Simulation summary

At the r2SCAN level, CoRh6Ga in #12 shows an EFG tensor eigenvalue V_zz for Co of 3.52 ×10²¹ V/m², an EFG asymmetry parameter η at the Co site of 0.06, an abs(C_Q) for Co of 35.8 MHz, a highest pure quadrupole resonance frequency of cobalt of 7.67 MHz, an EFG tensor eigenvalue V_zz for Ga of -0.69 ×10²¹ V/m² and an EFG asymmetry parameter η at the Ga site of 0.54.
According to r2SCAN, Li2Ta4O11 in R-3c has an EFG tensor eigenvalue V_zz for Li of 0.075 ×10²¹ V/m², an EFG asymmetry parameter η at the Li site of 0.00, an abs(C_Q) for Li of 0.073 MHz and a highest pure quadrupole resonance frequency of lithium of 0.036 MHz.
According to r2SCAN, Mg3AgAu in #12 has an EFG tensor eigenvalue V_zz for Ag of -1.71 ×10²¹ V/m² and an EFG asymmetry parameter η at the Ag site of 0.38.
At the r2SCAN+rVV10 level, K2LiGaSb2 in #72 shows an EFG tensor eigenvalue V_zz for Sb of -22.5 ×10²¹ V/m², an EFG asymmetry parameter η at the Sb site of 0.15, an abs(C_Q) for Sb of 296 MHz and a highest pure quadrupole resonance frequency of antimony of 88.4 MHz.
At the r2SCAN+rVV10 level, K2LaNpTe4 in #10 shows an EFG tensor eigenvalue V_zz for La of 1.85 ×10²¹ V/m², an EFG asymmetry parameter η at the La site of 0.19, an abs(C_Q) for La of 9.21 MHz and a highest pure quadrupole resonance frequency of lanthanum of 1.97 MHz.
At the r2SCAN level, Sr2Ag3ZnAl4 in P-4m2 shows an EFG tensor eigenvalue V_zz for Sr of 1.93 ×10²¹ V/m², an EFG asymmetry parameter η at the Sr site of 0.19, an abs(C_Q) for Sr of 14.2 MHz, a highest pure quadrupole resonance frequency of strontium of 2.36 MHz, an EFG tensor eigenvalue V_zz for Zn of -1.22 ×10²¹ V/m² and an EFG asymmetry parameter η at the Zn site of 0.00.
According to r2SCAN+U, NiVO4 in Imma has an EFG tensor eigenvalue V_zz for Ni of -2.53 ×10²¹ V/m², an EFG asymmetry parameter η at the Ni site of 0.91, an abs(C_Q) for Ni of 9.92 MHz, a highest pure quadrupole resonance frequency of nickel of 5.60 MHz, an EFG tensor eigenvalue V_zz for V of 3.74 ×10²¹ V/m² and an EFG asymmetry parameter η at the V site of 0.03.
At the r2SCAN level, Li4Ra3P4 in #71 shows an EFG tensor eigenvalue V_zz for Li of 0.161 ×10²¹ V/m², an EFG asymmetry parameter η at the Li site of 0.11, an abs(C_Q) for Li of 0.156 MHz and a highest pure quadrupole resonance frequency of lithium of 0.078 MHz.
At the r2SCAN level, TlAlSiO4 in #62 shows an EFG tensor eigenvalue V_zz for Tl of -4.36 ×10²¹ V/m², an EFG asymmetry parameter η at the Tl site of 0.27, an EFG tensor eigenvalue V_zz for Al of 0.59 ×10²¹ V/m², an EFG asymmetry parameter η at the Al site of 0.25, an abs(C_Q) for Al of 2.11 MHz and a highest pure quadrupole resonance frequency of aluminum of 0.625 MHz.
At the r2SCAN+U+rVV10 level, Al2TiI4Br4 in #12 shows an EFG tensor eigenvalue V_zz for Al of -1.34 ×10²¹ V/m², an EFG asymmetry parameter η at the Al site of 0.14, an abs(C_Q) for Al of 4.73 MHz, a highest pure quadrupole resonance frequency of aluminum of 1.41 MHz, an EFG tensor eigenvalue V_zz for Ti of -4.96 ×10²¹ V/m² and an EFG asymmetry parameter η at the Ti site of 0.51.
At the r2SCAN level, Sr2Pt4AuAs3 in #115 shows an EFG tensor eigenvalue V_zz for Sr of 0.69 ×10²¹ V/m², an abs(C_Q) for Sr of 5.12 MHz and a highest pure quadrupole resonance frequency of strontium of 0.850 MHz.
According to r2SCAN, Sr2Mg in #123 has an EFG tensor eigenvalue V_zz for Mg of 0.11 ×10²¹ V/m², an EFG asymmetry parameter η at the Mg site of 0.00, an abs(C_Q) for Mg of 0.513 MHz and a highest pure quadrupole resonance frequency of magnesium of 0.154 MHz.
According to r2SCAN+U, InW3O9 in #183 has an EFG tensor eigenvalue V_zz for In of 2.73 ×10²¹ V/m², an EFG asymmetry parameter η at the In site of 0.00, an abs(C_Q) for In of 51.0 MHz, a highest pure quadrupole resonance frequency of indium of 8.50 MHz, an EFG tensor eigenvalue V_zz for W of -16.7 ×10²¹ V/m² and an EFG asymmetry parameter η at the W site of 0.29.
According to r2SCAN, YZn5Ga2 in #71 has an EFG tensor eigenvalue V_zz for Y of -2.73 ×10²¹ V/m², an EFG asymmetry parameter η at the Y site of 0.79, an EFG tensor eigenvalue V_zz for Ga of 1.59 ×10²¹ V/m², an EFG asymmetry parameter η at the Ga site of 0.98, an abs(C_Q) for Ga of 6.59 MHz and a highest pure quadrupole resonance frequency of gallium of 3.78 MHz.
At the r2SCAN level, Au3InGa2 in #11 shows an EFG tensor eigenvalue V_zz for In of 6.88 ×10²¹ V/m², an EFG asymmetry parameter η at the In site of 0.59, an abs(C_Q) for In of 128 MHz and a highest pure quadrupole resonance frequency of indium of 20.8 MHz.
At the r2SCAN level, FrBi(SeO4)2 in #148 shows an EFG tensor eigenvalue V_zz for Fr of 16.1 ×10²¹ V/m², an EFG asymmetry parameter η at the Fr site of 0.00, an EFG tensor eigenvalue V_zz for Bi of -2.34 ×10²¹ V/m², an EFG asymmetry parameter η at the Bi site of 0.00, an abs(C_Q) for Bi of 23.9 MHz and a highest pure quadrupole resonance frequency of bismuth of 3.98 MHz.